MoTa₁₂O₃₃ (space group C2) by r2SCAN meta-GGA => electronic permittivity 4.54, ionic permittivity 26.2, refractive index 2.13, birefringence 0.046, reflectance below the gap 0.130, electronic polarisability 82.0 Å³ per formula unit
Co₃Fe₂Ge (space group P3̄m1) by r2SCAN meta-GGA => rms displacement at 298 K (Fe, c) 0.061 Å, rms displacement at 298 K (Fe, perpendicular to c) 0.060 Å, rms displacement at 298 K (Co, c) 0.062 Å, rms displacement at 298 K (Co, perpendicular to c) 0.061 Å, rms displacement at 298 K (Ge, c) 0.064 Å, rms displacement at 298 K (Ge, perpendicular to c) 0.063 Å
ordered Hg₀.₅Zn₀.₅Se (space group I4̄2d) by r2SCAN meta-GGA => r2SCAN gap without the coupling 0.48 eV
Sn₃SiGe₄C₈ (space group Fmm2) by GW (G0W0 from PBE) => calculated band gap 1.95 eV